With SevenNet-l3i5 (machine-learned potential), we obtain for Th₃Ge₂ (P4/mbm) a unit cell volume (10 atoms) of 268.2 Å³.
With DFT (LDA), we obtain for SnPbSeTe (R3m) a conventional cell volume (hexagonal axes, Z = 3) of 344.4 Å³.
Calculations on AlMgNa₂F₇ (Imma) with r2SCAN+rVV10 yield a conventional cell volume of 505.1 Å³ and a number of atoms in the cell of 44.
With AM05, we obtain for rhombohedral MnLa₂CoO₆ a unit cell volume (hexagonal axes) of 339.6 Å³ and a number of formula units Z of 3.